formula, space group, theory, formation energy per atom [eV atom⁻¹], lab value
lithium hydrosulfide, P2_13, r2SCAN meta-GGA, -0.77, LiHS (phase not stated): formation enthalpy -254.4 kJ/mol
MoReO2Br4, Cm, optB86b-vdW, -0.95, -
RbB2O3F, P3, r2SCAN meta-GGA, -2.70, -
CaInF3, R-3c, r2SCAN meta-GGA, -3.15, -
NbW3, Pm-3m, DFT (PBE), 0.51, -
FeHF4, Imma, r2SCAN+U, -2.23, -
EuGa, Cmcm, DFT (PBE), -0.49, -
Rb3AgCl4, Pm-3m, DFT-LDA, -1.59, -
NiMnI2, P-4m2, r2SCAN+rVV10, -0.17, -
Ba5Ta4S15, C2/m, r2SCAN+rVV10, -1.77, -
strontium perchlorate, P4/nnc, r2SCAN+rVV10, -0.76, Sr(ClO4)2 (phase not stated): formation enthalpy -772.8 kJ/mol (298 K)
BaLaNiO4, I4mm, r2SCAN meta-GGA, -2.58, -